First-principles data

Pd2Pt12B5 [C2/m] | r²SCAN | energy above the hull (EAH): 55 meV atom⁻¹ | E$_{coh}$: 5.85 eV atom⁻¹ | DOS at the Fermi level: 0.51 per eV per atom | bare electronic specific heat coefficient γ: 23.0 mJ/(mol K²) | density: 16.6 g/cm³ | formation energy E$_f$ calculated with spin–orbit coupling (SOC): -0.169 eV atom⁻¹
Zr$_2$Cr$_3$Ir [Cmcm, No. 63] | r²SCAN | energy above the hull (EAH): 115 meV atom⁻¹ | E$_{coh}$: 5.10 eV atom⁻¹ | DOS at the Fermi level: 0.76 per eV per atom | bare electronic specific heat coefficient γ: 10.74 mJ/(mol K²) | density: 8.99 g/cm³ | formation energy E$_f$ calculated with spin–orbit coupling (SOC): -0.273 eV atom⁻¹
Ba$_5$In$_2$Sb [I4/mcm, No. 140] | r²SCAN | energy above the hull (EAH): 16 meV atom⁻¹ | E$_{coh}$: 2.91 eV atom⁻¹ | DOS at the Fermi level: 0.54 per eV per atom | bare electronic specific heat coefficient γ: 10.08 mJ/(mol K²) | density: 4.94 g/cm³ | formation energy E$_f$ calculated with spin–orbit coupling (SOC): -0.722 eV atom⁻¹
TaPd6Ga [P4/mmm] | r²SCAN | energy above the hull (EAH): 0.0 meV atom⁻¹ | E$_{coh}$: 4.95 eV atom⁻¹ | DOS at the Fermi level: 0.14 per eV per atom | bare electronic specific heat coefficient γ: 2.56 mJ/(mol K²) | density: 12.36 g/cm³ | formation energy E$_f$ calculated with spin–orbit coupling (SOC): -0.521 eV atom⁻¹
La$_2$Pt$_4$Zn$_3$Al [P$\bar{4}$m2, No. 115] | r²SCAN | energy above the hull (EAH): 30 meV atom⁻¹ | E$_{coh}$: 4.81 eV atom⁻¹ | DOS at the Fermi level: 0.46 per eV per atom | bare electronic specific heat coefficient γ: 10.9 mJ/(mol K²) | density: 11.06 g/cm³ | formation energy E$_f$ calculated with spin–orbit coupling (SOC): -0.926 eV atom⁻¹
Rb$_2$Zn$_3$ScF$_{12}$ [R$\bar{3}$m, No. 166] | r²SCAN | energy above the hull (EAH): 10 meV atom⁻¹ | E$_{coh}$: 4.09 eV atom⁻¹ | DOS at the Fermi level: 0.20 per eV per atom | bare electronic specific heat coefficient γ: 8.6 mJ/(mol K²) | density: 3.79 g/cm³
RhIrZnGa [F$\bar{4}$3m, No. 216] | r²SCAN | energy above the hull (EAH): 0.0 meV atom⁻¹ | E$_{coh}$: 4.76 eV atom⁻¹ | DOS at the Fermi level: 0.24 per eV per atom | bare electronic specific heat coefficient γ: 2.24 mJ/(mol K²) | density: 13.25 g/cm³ | formation energy E$_f$ calculated with spin–orbit coupling (SOC): -0.532 eV atom⁻¹
LaScNi$_2$Al$_4$ [Amm2, No. 38] | r²SCAN | energy above the hull (EAH): 71 meV atom⁻¹ | E$_{coh}$: 4.53 eV atom⁻¹ | DOS at the Fermi level: 0.62 per eV per atom | bare electronic specific heat coefficient γ: 11.68 mJ/(mol K²) | density: 4.77 g/cm³
Y3Sc3ReTe2 [P-62m] | r²SCAN | energy above the hull (EAH): 0.0 meV atom⁻¹ | E$_{coh}$: 4.85 eV atom⁻¹ | DOS at the Fermi level: 0.66 per eV per atom | bare electronic specific heat coefficient γ: 14.13 mJ/(mol K²) | density: 6.25 g/cm³ | formation energy E$_f$ calculated with spin–orbit coupling (SOC): -0.782 eV atom⁻¹
Ti$_4$Cu$_3$Au [P4mm, No. 99] | r²SCAN | energy above the hull (EAH): 26 meV atom⁻¹ | E$_{coh}$: 4.45 eV atom⁻¹ | DOS at the Fermi level: 0.55 per eV per atom | bare electronic specific heat coefficient γ: 10.32 mJ/(mol K²) | density: 8.10 g/cm³ | formation energy E$_f$ calculated with spin–orbit coupling (SOC): -0.234 eV atom⁻¹
Sr$_2$Pd$_3$AgSn$_4$ [P$\bar{4}$m2, No. 115] | r²SCAN | energy above the hull (EAH): 12 meV atom⁻¹ | E$_{coh}$: 3.83 eV atom⁻¹ | DOS at the Fermi level: 0.44 per eV per atom | bare electronic specific heat coefficient γ: 10.4 mJ/(mol K²) | density: 7.55 g/cm³ | formation energy E$_f$ calculated with spin–orbit coupling (SOC): -0.644 eV atom⁻¹
SrCaZn$_4$ [Imm2, No. 44] | r²SCAN | energy above the hull (EAH): 8 meV atom⁻¹ | E$_{coh}$: 1.90 eV atom⁻¹ | DOS at the Fermi level: 0.50 per eV per atom | bare electronic specific heat coefficient γ: 7.14 mJ/(mol K²) | density: 4.89 g/cm³
InGaO$_2$ [R$\bar{3}$m, No. 166] | r²SCAN | energy above the hull (EAH): 49 meV atom⁻¹ | E$_{coh}$: 4.37 eV atom⁻¹ | DOS at the Fermi level: 0.017 per eV per atom | bare electronic specific heat coefficient γ: 0.16 mJ/(mol K²) | density: 7.12 g/cm³
La4SnSbS2 [P2/m] | r²SCAN+rVV10 | energy above the hull (EAH): 57 meV atom⁻¹ | E$_{coh}$: 5.46 eV atom⁻¹ | DOS at the Fermi level: 0.34 per eV per atom | bare electronic specific heat coefficient γ: 6.40 mJ/(mol K²) | density: 5.92 g/cm³ | formation energy E$_f$ calculated with spin–orbit coupling (SOC): -1.795 eV atom⁻¹
TiO [Pm] | r²SCAN+U | energy above the hull (EAH): 64 meV atom⁻¹ | DOS at the Fermi level: 0.08 per eV per atom | bare electronic specific heat coefficient γ: 0.36 mJ/(mol K²) | density: 5.00 g/cm³ [experiment: TiO (phase not stated): density 4.89 g/cm³ (298 K)]
Ti$_8$Si$_2$Sb [C2/m, No. 12] | r²SCAN | energy above the hull (EAH): 81 meV atom⁻¹ | E$_{coh}$: 4.96 eV atom⁻¹ | DOS at the Fermi level: 0.62 per eV per atom | bare electronic specific heat coefficient γ: 16.1 mJ/(mol K²) | density: 5.07 g/cm³ | formation energy E$_f$ calculated with spin–orbit coupling (SOC): -0.474 eV atom⁻¹
Fr3ZnF6 [Fm-3m] | r²SCAN | energy above the hull (EAH): 0.0 meV atom⁻¹ | DOS at the Fermi level: 0.37 per eV per atom | bare electronic specific heat coefficient γ: 8.8 mJ/(mol K²) | density: 6.51 g/cm³ | formation energy E$_f$ calculated with spin–orbit coupling (SOC): -2.563 eV atom⁻¹
Ca$_8$In$_2$Bi [Immm, No. 71] | r²SCAN | energy above the hull (EAH): 111 meV atom⁻¹ | E$_{coh}$: 2.58 eV atom⁻¹ | DOS at the Fermi level: 0.51 per eV per atom | bare electronic specific heat coefficient γ: 13.3 mJ/(mol K²) | density: 3.46 g/cm³ | formation energy E$_f$ calculated with spin–orbit coupling (SOC): -0.418 eV atom⁻¹
ErAgSn [P63mc] | r²SCAN (remark: 4f levels left out) | energy above the hull (EAH): 0.0 meV atom⁻¹ | DOS at the Fermi level: 0.12 per eV per atom | bare electronic specific heat coefficient γ: 0.87 mJ/(mol K²) | density: 9.40 g/cm³ | formation energy E$_f$ calculated with spin–orbit coupling (SOC): -0.635 eV atom⁻¹
Sc$_3$Co$_6$P$_5$ [Pmmn, No. 59] | r²SCAN | energy above the hull (EAH): 48 meV atom⁻¹ | E$_{coh}$: 5.04 eV atom⁻¹ | DOS at the Fermi level: 0.51 per eV per atom | bare electronic specific heat coefficient γ: 16.7 mJ/(mol K²) | density: 5.97 g/cm³
NaCu$_2$HgF$_8$ [I422, No. 97] | r²SCAN | energy above the hull (EAH): 31 meV atom⁻¹ | E$_{coh}$: 3.28 eV atom⁻¹ | DOS at the Fermi level: 0.45 per eV per atom | bare electronic specific heat coefficient γ: 12.7 mJ/(mol K²) | density: 5.62 g/cm³ | formation energy E$_f$ calculated with spin–orbit coupling (SOC): -1.910 eV atom⁻¹
Ba$_2$Sr$_3$Ca$_2$ [C2/m, No. 12] | r²SCAN | energy above the hull (EAH): 14 meV atom⁻¹ | E$_{coh}$: 1.95 eV atom⁻¹ | DOS at the Fermi level: 0.50 per eV per atom | bare electronic specific heat coefficient γ: 8.26 mJ/(mol K²) | density: 2.66 g/cm³
SrCaCuGe3 [Fmmm] | r²SCAN | energy above the hull (EAH): 13 meV atom⁻¹ | E$_{coh}$: 3.83 eV atom⁻¹ | DOS at the Fermi level: 0.14 per eV per atom | bare electronic specific heat coefficient γ: 1.98 mJ/(mol K²) | density: 4.98 g/cm³
Zr [P6$_3$/mmc, No. 194] | r²SCAN | energy above the hull (EAH): 66 meV atom⁻¹ | E$_{coh}$: 5.62 eV atom⁻¹ | DOS at the Fermi level: 1.35 per eV per atom | bare electronic specific heat coefficient γ: 3.18 mJ/(mol K²) | density: 6.46 g/cm³ [experiment: Zr (hexagonal, P63/mmc): cohesive energy 6.25 eV per atom; Zr (α, A3, P63/mmc): Sommerfeld coefficient 2.77 mJ/(mol K²); Zr (α, P63/mmc): density 6.5 g/cm³]